Computed values

K4RhIr3Se8 (R-3m) by r2SCAN => unit-cell volume (hexagonal axes, Z = 3) 1098 Å³
CsLiThTe3 (Cmcm) by r2SCAN+rVV10 => volume of the conventional unit cell (Z = 4) 893.0 Å³
SrCaScAg4Ge3 (I212121) by PBEsol => cell volume 843.5 Å³, number of formula units Z 4
ordered Cs2PbCl2I1.5Br0.5 (Amm2) by HSE06 => conventional cell volume (28 atoms) 1249 Å³, volume per atom 44.61 Å³
Al4N3P (Amm2) by PBEsol => unit-cell volume (Z = 2) 202.0 Å³
ZrSn3O8 (I-42m) by HSE06 => conventional cell volume 272.9 Å³, number of atoms in the cell 24
CaMgO2 (R-3m) by r2SCAN => volume of the unit cell (hexagonal axes) 137.8 Å³, number of formula units Z 3
TaCu (P4/mmm) by PBE+rVV10L => unit cell volume (2 atoms) 30.01 Å³, volume per atom 15.00 Å³
HfZn2Ga (P4/mmm) by LDA => cell volume 60.87 Å³, number of formula units Z 1, volume per atom 15.22 Å³
zinc sulphide (C222) by r2SCAN+D3(BJ) => unit-cell volume 209.4 Å³, number of formula units Z 6
BaSr2Zn3O6 (C2) by PBEsol => volume of the unit cell (24 atoms) 371.1 Å³
RbRhH4 (P-1) by r2SCAN => unit-cell volume 166.1 Å³, number of atoms in the cell 12
Mg2Fe3RhO8 (R-3m) by r2SCAN+U => unit cell volume (hexagonal axes) 457.0 Å³, number of formula units Z 3
Ho2Ni2Al (Immm) by r2SCAN => volume of the unit cell (10 atoms) 182.0 Å³
VBiO5 (C2/c) by r2SCAN+D3(BJ) => cell volume 431.6 Å³, number of formula units Z 4
W3Ru (Pm-3m) by revPBE => unit cell volume 63.68 Å³, number of atoms in the cell 4